First-principles data

At the r2SCAN level, monoclinic RbLu(SO4)2 (P2/c) shows a splitting of the top two valence bands of 0.00 eV.

According to r2SCAN, tetragonal AgCuHgSnS4 (103) (I-4) (half a layer of Ag termination above S) has a mean surface energy γ of 0.46 J/m^2 and a mean surface stress (f_xx + f_yy)/2 (tension positive) of 0.3 N/m.

At the r2SCAN+rVV10 level, a film of Zr(0001) on HoTe(100), lattice match 2 shows a work per unit area to separate the interface into two free surfaces of 1.88 J/m^2, a smallest cross-interface atomic separation of 2.90 Å and a work function of Zr minus that of HoTe of 1.03 eV.

According to BEEF-vdW, tetragonal ordered HgS0.25Se0.25Te0.5 (I-42m) (+2.4% uniaxial strain along [110], other dimensions held) has a strain energy E_s of 3.075 meV per atom and a longitudinal stress in uniaxial tension (+) or compression (−) of 1.210 GPa.

At the r2SCAN+rVV10 level, ZnMn2Te4 (Fd-3m) shows a Fermi-level DOS projected onto Zn 3d orbitals (per eV per Zn atom) of 0.011, a Fermi-level DOS projected onto Mn 3d orbitals (per eV per Mn atom) of 0.23, a Fermi-level DOS projected onto Te 5s orbitals (per eV per Te atom) of 0.012 and a Fermi-level DOS projected onto Te 5p orbitals (per eV per Te atom) of 0.49.

According to r2SCAN+SOC, p-type transport in monoclinic K2B2S7 (C2/c) has a (S²σ/τ)_max at room temperature of 4.7 ×10¹⁰ W/(m K² s), a (S²σ/τ)_max at T = 600 K of 7.4 ×10¹⁰ W/(m K² s) and a (S²σ/τ)_max at T = 900 K of 8.6 ×10¹⁰ W/(m K² s).

At the vdW-DF-C09 level, orthorhombic TaNiTe2 (Pmna) (remark: doubtful: it includes the strain energy of another functional's geometry) shows an E_form of -0.31 eV/atom.

According to r2SCAN, tetragonal Nb6VFe (I4/mmm) (remark: metallic, and in good metals electrons carry most of the heat) has a ratio of bulk to shear moduli (K/G) of 3.48, a longitudinal sound velocity v_L of 5.23 km/s, a v_t of 2.39 km/s, an average sound velocity of 2.69 km/s, a Debye temperature (Θ_D) of 314 K and a lower limit of lattice thermal conductivity of 0.85 W/(m·K).